First-principles data

CdZn2HgS4 (I-4) was studied in Stillinger-Weber (force field), where its mean atomic volume equals 22.3 Å3/atom.
Within GGA-PBEsol, BaCuAlSi2 (I-4m2) is found to have a mean atomic volume of 19.2 Å3/atom.